Computed values

Formula, Symmetry, Method, Result
CHfNTa, "P3m1, #156", SevenNet-l3i5 (machine-learned potential), cell volume V 46.54 Å³; number of atoms in the cell 4
BLi, "P6/mmm, #191", r2SCAN+rVV10, cell volume V 45.32 Å³; number of atoms in the cell 4; volume per atom 11.33 Å³
AlO₃V, "R3̄, #148", r2SCAN+U, "cell volume V (hexagonal axes, 30 atoms) 280.2 Å³; volume per atom 9.340 Å³"
InO₄Os, "P2₁/c, #14", r2SCAN, cell volume V (12 atoms) 142.0 Å³